CaMg4Rh (Pmma) / r2SCAN meta-GGA / electron occupation of the 4d subshell per rhodium atom 9.1 / barycentre of the filled part of the Rh 4d band referenced to the Fermi energy -2.14 eV
GaAlVF6 (P312) / r2SCAN+U / hole effective mass m_h* in the (001) plane 26 m₀ / hole effective mass along [001] 49 m₀
PbSn3Se4 (Cmmm) / r2SCAN meta-GGA / computed energy band gap 0.00 eV
AlCr4S8 (F-43m), at 300 K / r2SCAN meta-GGA (remark: metallic, and in good metals electrons carry most of the heat; the lattice part leaves out scattering by electrons, so may be too high) / lattice thermal conductivity κ_L 5.9 W/mK / lattice thermal conductivity without isotope scattering 6.0 W/mK / phonon thermal conductivity for a grain size of 100 nm 3.7 W/mK / phonon thermal diffusivity D_ph 3.0 mm²/s / constant-volume volumetric heat capacity ρc_v 1.96 MJ/(m³ K) / heat-capacity-weighted relative anharmonic linewidth (% of phonon frequency) 0.84
Fd-3m C(110) on P3121 Te(10-10) / r2SCAN+rVV10 / smallest cross-interface atomic separation 2.24 Å
Ba2PrAsS2 (I4/mmm) / r2SCAN+rVV10 with independent particles and HSE06's gap, at long wavelengths / Δn(ω→0) in the IPA 0.663 / static refractive index in the independent-particle approximation 3.02
Ca3Ag4Al2 (C2/m) / r2SCAN meta-GGA / optical dielectric constant (real part, 633 nm) -12 / Im(ε) at 633 nm 17
Pnma NiSi(111) on Pnma SrZnO2(100) / r2SCAN+rVV10 (remark: this method failed a lab check: work of separation) / ideal work of separation 1.66 J/m^2
CoIr2 (Immm) / r2SCAN meta-GGA / bulk elastic modulus 301 GPa
Na3Sr24Ca46P47 (P31m) / LAK / volume per atom 28.9 Å^3/atom
Li3HfV2S6 (C2/m) / r2SCAN meta-GGA / energy above the convex hull 0.0 meV/atom / atomization energy per atom 4.74 eV/atom / density ρ 4.09 g cm⁻³ / formation energy with SOC -1.554 eV/atom
CrNbHfN3 (Imm2) / HSE06 hybrid DFT / volume per atom 10.5 Å^3/atom
CaBiCuSe3 (P2_1/m) / r2SCAN+rVV10 and r2SCAN / α_e 1.16 / electron polaron binding energy E_p 27 meV / electron polaron mass 0.42 m₀ / dimensionless Fröhlich hole–phonon coupling constant 3.04 / stabilisation energy of the hole polaron 74 meV
Y3PdAg2In3 (P-62m) / r2SCAN meta-GGA / avg. Bader charge (Y) 1.67 e / avg. Bader charge (Pd) -1.20 e / avg. Bader charge (Ag) -1.41 e / avg. Bader charge (In) -0.33 e
LuZrN2 (R-3m) / r2SCAN meta-GGA / enthalpy of formation -2.02 eV/atom
ZrPt2S6 (C2/m), -1% uniaxial strain along [010] / rev-vdW-DF2 / strain energy per atom 0.991 meV/atom / stress along the uniaxial loading direction (positive for tension) -1.551 GPa